First-principles data

CrMo3C2N2 [P3m1], (11-20) surface, 4.2 Å film
functional: PBEsol+DMFT
Sommerfeld parameter γ: 21.560 mJ/(mol K²)

Co8Si [I4/mmm], (110) surface, 10.4 Å film
functional: PBEsol+DMFT
Sommerfeld parameter γ: 222.12 mJ/(mol K²)

orthorhombic Pb2As3O6Cl [#62]
functional: r2SCAN+rVV10
CV at 50 K: 79 J/(mol K)
CV at 100 K: 142 J/(mol K)
CV at 200 K: 209 J/(mol K)
CV at 298 K: 245 J/(mol K)
CV at 600 K: 282 J/(mol K)
CV at 1000 K: 293 J/(mol K)

monoclinic MgCdHgTe3 [#8]
functional: GGA-PBEsol
frequency of the lowest Γ-point optical mode (negative values denote imaginary frequencies): 27.39 cm⁻¹
linear CTE α_avg (300 K): 3.571 ×10⁻⁶ K⁻¹
Grüneisen coefficient at a temperature of 300 K: 0.361
Cp at 300 K: 144.84 J/(mol K)
absolute entropy at 298.15 K: 281.82 J/(mol K)